DFT results

compound, symmetry, method, magnetic hardness parameter, bound on the energy product [kJ/m³], spin magnetisation [T]
manganese platinum antimonide MnPt₉Sb₂, P4/mmm, r²SCAN + spin-orbit coupling, 2.58, 20, 0.32